Computed values

Q: What does DFT-HSE06 give for Rb2GdLuO4 (P2/m)?
A: The calculated band gap is 4.9 eV.